Simulation summary

crystal  space group  method  remark  result
Nb3Ta  Fm-3m  DFT-PBE  -  unit cell volume (16 atoms) 290.3 Å³
Mo2NiCrB2  Pnc2  DFT-PBEsol  -  unit cell volume 250.7 Å³; number of formula units Z 4
zirconium tetrachloride  P2/c  PBE+D3(BJ)  -  unit cell volume (10 atoms) 275.5 Å³
zircon-type lanthanum vanadate  -  DFT-r2SCAN  -  unit cell volume (24 atoms) 364.7 Å³; volume per atom 15.20 Å³
Sn2InMg2  P4/mbm  DFT-r2SCAN  -  unit cell volume 248.6 Å³; number of atoms in the cell 10
SnScN  P-6m2  HSE12s  -  unit cell volume (6 atoms) 104.4 Å³
CaZnAl  P4/nmm  DFT-r2SCAN  -  unit cell volume 135.8 Å³; number of formula units Z 2
cesium iodate  Pmn2_1  DFT-r2SCAN  -  unit cell volume (10 atoms) 204.7 Å³
Cd2Co2AuRhTa2  P-4m2  PET-OMat-S (machine-learned potential)  -  unit cell volume 254.6 Å³; number of formula units Z 2; volume per atom 15.91 Å³
GaAl3Ba6Ge2Si2  P1  DFT-r2SCAN  -  unit cell volume 441.8 Å³; number of formula units Z 1
AgNd2LiP4  P-4m2  PET-OMat-S (machine-learned potential)  -  unit cell volume (8 atoms) 155.0 Å³
BaTiO3  Amm2  DFT-PBEsol  -  unit cell volume 128.5 Å³; number of atoms in the cell 10
TaTl2RbSe4  I-42m  optB88-vdW  -  unit cell volume 531.5 Å³; number of atoms in the cell 16
zinc oxide  -  PET-OMat-S+D3(BJ) (machine-learned potential)  -  unit cell volume (4 atoms) 48.53 Å³
LaTeCl  P4/nmm  PBEsol+D3  -  unit cell volume (Z = 2) 164.0 Å³
U3K2O9  P4mm  r2SCAN+U  -  unit cell volume (Z = 1) 232.1 Å³
CsCl-type rhodium aluminide  -  DFT-PBEsol  -  unit cell volume 26.26 Å³; number of atoms in the cell 2
Al2GaInSb4  P3m1  SCAN+rVV10  doubtful: the cell isn't fully relaxed  unit cell volume (8 atoms) 242.1 Å³
VZr2C  P-6m2  BEEF-vdW  -  unit cell volume 130.3 Å³; number of formula units Z 2
Cd3SnTe4  P4/mmm  PET-OMAD-S (machine-learned potential)  -  unit cell volume (8 atoms) 222.9 Å³; volume per atom 27.86 Å³
In2Au4Ba3  C2/m  PET-OMAD-S (machine-learned potential)  -  unit cell volume 507.2 Å³; number of formula units Z 2
Mg5Pd  P4/mmm  DFT-r2SCAN  -  unit cell volume 120.9 Å³; number of atoms in the cell 6; volume per atom 20.15 Å³
OsSbS  P21/c  r2SCAN+rVV10  -  unit cell volume (Z = 4) 221.9 Å³
Pt2Nb3B7  P-3m1  DFT-r2SCAN  -  unit cell volume (24 atoms) 242.6 Å³; volume per atom 10.11 Å³